ScAuGe [F-43m]
functional: HSE06
theoretical lowest direct band-gap energy E_dir: 1.428 eV

wurtzite carborundum, P = 6 GPa
functional: PBE
theoretical lowest direct band-gap energy E_dir: 3.992 eV
experimental value: SiC (3C, F-43m) at ambient pressure: smallest direct gap 5.8 eV (X5v-X1c critical point transition, assigned with band calculation, reflectivity)